Compound, Space group, Case, Functional, Remark, Result
Cs3Sc3SnS8, R-3m, -, r²SCAN+rVV10, -, energy above the hull (EAH) 40 meV/atom; cohesive energy 4.60 eV atom⁻¹; ρ_calc 3.74 g cm⁻³; spin-orbit-corrected formation energy per atom -1.729 eV atom⁻¹
beta-Ga₂Se₃, -, "Mg_Ga center, 4a (0, 0.09, 0)", HSE, further charges may be stable, (0/−) acceptor level above the valence band 0.32 eV; (0/−) acceptor level below the conduction band 1.79 eV
BaCe2CuSe5, I4/mcm, -, r²SCAN+rVV10, -, n-type DOS effective mass 9.6 m₀; effective density of states in the conduction band at 300 K 7.4e+20 cm⁻³; splitting between the lowest CB and the next like-spin CB 0.00 eV; effective mass (holes) 3.1 m₀; hole density-of-states effective mass 3.3 m₀; hole effective density of states (Nv) at 300 K 1.5e+20 cm⁻³
sodalite-type Ca₄Al₆O₁₃, -, -, r²SCAN, -, CBM shift per unit temperature at 300 K excluding lattice expansion -0.31 meV/K; zero-point shift ΔE_CBM excluding lattice expansion -185 meV; electron–phonon renormalisation of the conduction band minimum at 300 K with fixed lattice parameters -236 meV
Ag1 As1 Sr1, I4₁md, -, r²SCAN+rVV10, -, avg. Bader vol. (Sr) 19.8 Å3; avg. Bader vol. (Ag) 24.9 Å3; avg. Bader vol. (As) 30.5 Å3
C₂₄H₂₀AsI, I4̄, -, r²SCAN+rVV10, -, average C Bader charge -0.09 e; average H Bader charge 0.08 e; average As Bader charge 1.46 e; average I Bader charge -0.77 e
Mn1 P1 Ta1, Pnma, -, r²SCAN, -, theoretical Eg (with SOC) 0.00 eV
Cd2 K2 S4 Sr1, C2/m, -, r²SCAN+rVV10, -, electron effective mass me* along the b direction 0.27 m₀; electron effective mass at 5° from the a axis 0.31 m₀; electron m* at 5° relative to the a–b plane normal 0.38 m₀
O6 Pb1 Ta1 Y1, C2/c, -, r²SCAN, -, theoretical energy band gap 1.88 eV
Bi2 Co1 O6, Pnnm, -, r²SCAN+U, -, magnetization M 0.00 Bohr magnetons per atom
Cu6 Ge2 Y1, P4/mmm, -, r²SCAN, -, imaginary dielectric function ε2 (interband only) at 0.5 eV 85; imaginary dielectric function ε2 (interband only) at 0.75 eV 42; imaginary dielectric function ε2 (interband only) at 1 eV 27; imaginary dielectric function ε2 (interband only) at 1.25 eV 20; imaginary dielectric function ε2 (interband only) at 1.5 eV 18; imaginary dielectric function ε2 (interband only) at 2 eV 14
P63/mmc Ru(0001) on Fm-3m KBr(100), -, -, r²SCAN+rVV10, -, closest atomic contact across the interface 2.84 Å; interfacial dipole 2.33 eV